{"formula": "K₂Se₅", "sg": "#12", "xc": "DFT-HSE06", "calculated band gap [eV]": 1.36}
{"formula": "CdAgK₂Cl₅", "sg": "#36", "xc": "r²SCAN+rVV10 shifted to the HSE06 gap", "refractive index at long wavelengths": 1.76, "electronic permittivity": 3.08, "refractive index at 589 nm": 1.79, "birefringence at long wavelengths": 0.019, "birefringence at 589 nm": 0.023, "Abbe number": 36}
{"formula": "Ba8Bi5Sb", "sg": "I-4", "xc": "r²SCAN+rVV10", "nearest neighbours (Ba–Sb) [Å]": 3.51, "nearest neighbours (Ba–Bi) [Å]": 3.55}
{"formula": "(0001)-oriented Co₉Nb₂Ta surface", "sg": "#166", "case": "6.2 Å film", "xc": "PBEsol+SOC", "net moment [μB per atom]": 0.57}
{"formula": "GaSc₄C₂Sb", "sg": "#187", "xc": "DFT-r2SCAN", "density of states within about 0.2 eV of the Fermi level [states/eV per atom]": 0.264}
{"formula": "MnCa₂NaBr₈", "sg": "#10", "xc": "r²SCAN+U+rVV10 shifted to the HSE06 gap", "refractive index at 589 nm (along a)": 1.74, "refractive index at 589 nm (along c)": 1.87, "refractive index at 589 nm (along b)": 2.03}
{"formula": "rock-salt VO", "sg": "Fm-3m", "xc": "DFT-HSE06", "calculated least direct gap [eV]": 3.59}
{"formula": "InSc₂IO₈", "sg": "#65", "xc": "DFT-r2SCAN", "distance to the next valence band [eV]": 0.69}
{"formula": "ZrTiCGe", "sg": "#187", "xc": "MACE-MPA-0 (machine-learned potential)", "lowest optical phonon at the zone centre (negative if imaginary) [cm⁻¹]": 79.03}
{"formula": "(0 0 1)-oriented RhMnGe₄ surface", "sg": "#140", "xc": "DFT-r2SCAN", "surface energy [J/m²]": 0.83}
{"formula": "(1 1 0)-oriented anatase-type ZrO₂ surface", "sg": "#141", "case": "5.7 Å film", "experimental value": "ZrO2 (phase not stated): surface electron affinity 2.4 eV", "xc": "DFT-r2SCAN", "surface electron affinity [eV]": 2.53}
{"formula": "C₁₃H₉FO₃", "sg": "#2", "xc": "r²SCAN+rVV10 shifted to the HSE06 gap", "refractive index at long wavelengths": 1.79, "electronic permittivity": 3.19, "refractive index at 589 nm": 1.84, "birefringence at long wavelengths": 0.362, "birefringence at 589 nm": 0.423, "Abbe number": 18}